First-principles data

## LaN$_4$Y$_3$ in P2/c
r2SCAN meta-GGA results
energy above the hull (EAH): 44 meV per atom
energy of cohesion: 6.24 eV atom⁻¹
calculated density: 6.12 g/cc